Calculated properties

SrCaSc2O5 [C2/m, #12] was studied in r²SCAN, where its magnetic moment per formula unit equals 0.00 μB.
Ba2CoB2O6 [C2/m, #12] was studied in HISS (remark: not the ground state), where its total magnetic moment equals 3.00 μB per formula unit.
Within PBEsol+SOC, U2ReAl3 [P6_3/mmc, #194] (remark: another spin order may be lower) is found to have a net moment of 3.04 μB/formula unit.
Rh2O3 [Ia-3, #206] was studied in HSE06, where its magnetic moment equals 0.00 μB/formula unit.
CaMn2(OH)8 [I41/a] was studied in r2SCAN+U+rVV10, where its total spin moment per formula unit equals 0.00 μB.
Within HISS, Fe3ZnC [Pm-3m, #221] is found to have a total magnetic moment of 8.49 μB per formula unit.
CaPd2Ga2 [I4/mmm, #139] was studied in PBEsol, where its total spin moment per formula unit equals 0.00 μB.
SrZnOSe [R3m] was studied in r2SCAN+rVV10, where its total magnetic moment equals 0.00 μB per formula unit.
Within r²SCAN, CuGaRhO4 [Imma] is found to have a net magnetic moment of 1.00 μB per formula unit.
Within PBEsol, Mn2FePt9 [P-3m1] (remark: another spin order may be lower) is found to have a net magnetic moment of 12.83 μB per formula unit.
SnB4O7 [Pmn2_1, #31] was studied in r²SCAN, where its total magnetic moment equals 0.00 μB/formula unit.
Cs2NaWBr6 [Fm-3m, #225] was studied in r2SCAN+U, where its magnetic moment equals 0.00 μB/formula unit.